formula & symmetry & functional & result \\
\hline
Rh$_{2}$Ca$_{2}$O$_{7}$ & No. 227 & r²SCAN & magnetic ordering temperature in the mean-field approximation 301 K; Curie–Weiss θ 301 K; energy span of the magnon dispersion 118 meV \\
AlIrCoY$_{2}$ & No. 44 & r²SCAN & magnetic ordering temperature in the mean-field approximation 168 K; Curie–Weiss θ 168 K \\